DFT results

PBEsol+DMFT predicts that Ag3VSe4 (space group Imm2) has an electronic heat capacity coefficient γ of 12.432 mJ/(mol K²).